[PBEsol+DMFT at 600 K with a fixed double counting] ZrTi3C2 in P-3m1: magnetic ions' share of the states at the poorer edge of the gap by DMFT, taken as 0 if there is no gap or a wide band sets it = 0.00 %, electronic heat capacity coefficient by DMFT = 10.50 mJ/(mol K²)
[DFT-r2SCAN] LaCu6Al6 in Immm: energy above hull = 35 meV/atom, cohesive energy = 4.11 eV/atom, states at Fermi level = 0.25 per eV per atom, unenhanced Sommerfeld coefficient = 7.5 mJ/(mol K²), density = 5.88 g/cm³
[DFT-r2SCAN] AgGaAl in P3m1: energy above hull = 35 meV/atom, cohesive energy = 3.09 eV/atom, states at Fermi level = 0.25 per eV per atom, unenhanced Sommerfeld coefficient = 1.74 mJ/(mol K²), density = 6.79 g/cm³
[r2SCAN+rVV10] La4RuTe3 in P2/c: energy above hull = 17 meV/atom, cohesive energy = 5.32 eV/atom, states at Fermi level = 0.27 per eV per atom, unenhanced Sommerfeld coefficient = 5.12 mJ/(mol K²), density = 6.56 g/cm³, formation energy with spin-orbit coupling = -1.428 eV/atom
[DFT-r2SCAN] ScNiP in Pnma: energy above hull = 0.0 meV/atom, cohesive energy = 5.30 eV/atom, states at Fermi level = 0.05 per eV per atom, unenhanced Sommerfeld coefficient = 0.36 mJ/(mol K²), density = 5.39 g/cm³
[DFT-r2SCAN] Sc4Pt2AuZn in R-3m: energy above hull = 12 meV/atom, cohesive energy = 5.03 eV/atom, states at Fermi level = 0.57 per eV per atom, unenhanced Sommerfeld coefficient = 10.80 mJ/(mol K²), density = 9.44 g/cm³, formation energy with spin-orbit coupling = -0.984 eV/atom
[PBEsol+DMFT] Co2Si3, thin film exposing the (0001) face, about 9 Å thick, with Al for the outermost Si: electronic heat capacity coefficient γ = 4.140 mJ/(mol K²)
[DFT-r2SCAN] Pt6Cu5 in P1: energy above hull = 46 meV/atom, cohesive energy = 5.00 eV/atom, states at Fermi level = 0.64 per eV per atom, unenhanced Sommerfeld coefficient = 16.7 mJ/(mol K²), density = 16.34 g/cm³, formation energy with spin-orbit coupling = -0.121 eV/atom
[r2SCAN+U] Ba3MnSb2O6 in P-3m1: energy above hull = 106 meV/atom, states at Fermi level = 0.19 per eV per atom, unenhanced Sommerfeld coefficient = 5.3 mJ/(mol K²), density = 6.35 g/cm³, formation energy with spin-orbit coupling = -2.233 eV/atom
[DFT-r2SCAN] Y2FeZn in P4/mmm: energy above hull = 139 meV/atom, cohesive energy = 3.66 eV/atom, states at Fermi level = 0.98 per eV per atom, unenhanced Sommerfeld coefficient = 9.20 mJ/(mol K²), density = 5.65 g/cm³
[r2SCAN+rVV10] TlSbTeSe in R3m: isochoric heat capacity (50 K) = 65.6 J/(mol K), isochoric heat capacity (100 K) = 88.4 J/(mol K), isochoric heat capacity (200 K) = 96.8 J/(mol K), isochoric heat capacity (298 K) = 98.4 J/(mol K), isochoric heat capacity (600 K) = 99.6 J/(mol K), isochoric heat capacity (1000 K) = 99.6 J/(mol K)
[r2SCAN+U] Cr2O2(PO4)(P2O7) in P2_1/c: energy above hull = 97 meV/atom, states at Fermi level = 0.14 per eV per atom, unenhanced Sommerfeld coefficient = 6.1 mJ/(mol K²), density = 3.01 g/cm³
[PBEsol+DMFT] CoPdNi4 in C2/m, -3% uniaxial strain along [100]: electronic heat capacity coefficient γ = 160.74 mJ/(mol K²)
[DFT-r2SCAN] CuGa2: volume change on forming from the elements = -8.57 %, heat of formation = -22.68 kJ/mol, energy above competing phases = -6.3 kJ/mol, Young's modulus = 113 GPa, bulk modulus = 95 GPa, shear modulus = 43 GPa
[DFT-r2SCAN] Sc2RhSn in P4/mmm: energy above hull = 96 meV/atom, cohesive energy = 4.99 eV/atom, states at Fermi level = 0.50 per eV per atom, unenhanced Sommerfeld coefficient = 4.72 mJ/(mol K²), density = 6.59 g/cm³, formation energy with spin-orbit coupling = -0.798 eV/atom
[DFT-r2SCAN] KH2PO2 in C2/c: vibrational entropy (50 K) = 16.8 J/(mol K), vibrational entropy (100 K) = 48.6 J/(mol K), vibrational entropy (200 K) = 94.8 J/(mol K), vibrational entropy (298 K) = 127.2 J/(mol K), vibrational entropy (600 K) = 197.4 J/(mol K), vibrational entropy (1000 K) = 260.4 J/(mol K)
[DFT-r2SCAN] ZrPd2Au in Pmmn: energy above hull = 14 meV/atom, cohesive energy = 5.07 eV/atom, states at Fermi level = 0.39 per eV per atom, unenhanced Sommerfeld coefficient = 3.68 mJ/(mol K²), density = 12.4 g/cm³, formation energy with spin-orbit coupling = -0.753 eV/atom
[r2SCAN+U] NaCoF3 in Pnma: isochoric heat capacity (50 K) = 20.0 J/(mol K), isochoric heat capacity (100 K) = 56.5 J/(mol K), isochoric heat capacity (200 K) = 95.5 J/(mol K), isochoric heat capacity (298 K) = 109.5 J/(mol K), isochoric heat capacity (600 K) = 120.5 J/(mol K), isochoric heat capacity (1000 K) = 123.0 J/(mol K)
[r2SCAN+rVV10] TlMo3Te3 in P63/m: energy above hull = 0.0 meV/atom, cohesive energy = 4.32 eV/atom, states at Fermi level = 0.06 per eV per atom, unenhanced Sommerfeld coefficient = 0.98 mJ/(mol K²), density = 8.04 g/cm³, formation energy with spin-orbit coupling = -0.312 eV/atom
[DFT-r2SCAN] CaAlSiO4(OH) in P2_12_12_1: vibrational entropy (50 K) = 2.7 J/(mol K), vibrational entropy (100 K) = 16.2 J/(mol K), vibrational entropy (200 K) = 61.2 J/(mol K), vibrational entropy (298 K) = 107.1 J/(mol K), vibrational entropy (600 K) = 221.4 J/(mol K), vibrational entropy (1000 K) = 322.2 J/(mol K)
[DFT-r2SCAN] Mg8Sn2Bi in C2/m: energy above hull = 118 meV/atom, cohesive energy = 2.14 eV/atom, states at Fermi level = 0.29 per eV per atom, unenhanced Sommerfeld coefficient = 7.6 mJ/(mol K²), density = 4.08 g/cm³, formation energy with spin-orbit coupling = -0.090 eV/atom
[DFT-r2SCAN] CsCoNp2S4 in Cmcm: energy above hull = 52 meV/atom, cohesive energy = 4.93 eV/atom, states at Fermi level = 0.20 per eV per atom, unenhanced Sommerfeld coefficient = 3.76 mJ/(mol K²), density = 6.50 g/cm³, formation energy with spin-orbit coupling = -1.640 eV/atom
[PBEsol+DMFT] Cr7Ir in P4/mmm: electronic heat capacity coefficient γ = 32.264 mJ/(mol K²)
[PBEsol+DMFT] Zr2MoC2 in P4/mbm: electronic heat capacity coefficient γ = 2.870 mJ/(mol K²)